{"compound": "Cu5Te2Se2", "space_group": "C2/m", "method": "r2SCAN", "energy above hull [meV/atom]": 68, "cohesive energy [eV/atom]": 3.31, "states at Fermi level [per eV per atom]": 0.64, "unenhanced Sommerfeld coefficient [mJ/(mol K²)]": 13.59, "density [g/cm³]": 6.64, "formation energy with spin-orbit coupling [eV/atom]": -0.078}
{"compound": "Sc₃Ni₂Pd", "space_group": "P4/mmm", "method": "r2SCAN", "energy above hull [meV/atom]": 2, "cohesive energy [eV/atom]": 4.86, "states at Fermi level [per eV per atom]": 0.62, "unenhanced Sommerfeld coefficient [mJ/(mol K²)]": 8.76, "density [g/cm³]": 6.08}